When ZnO (11-20) with a K3P (10-10) overlayer is calculated with r2SCAN+rVV10 with HSE06 band edges, the valence band offset Ev(K3P) − Ev(ZnO) is 2.26 eV and the conduction band offset Ec(K3P) − Ec(ZnO) is 0.609 eV. When hexagonal MoTe2 (0001) with a PbS (100) overlayer is calculated with r2SCAN+rVV10 with HSE06 band edges, the valence band offset Ev(PbS) − Ev(MoTe2) is 0.549 eV.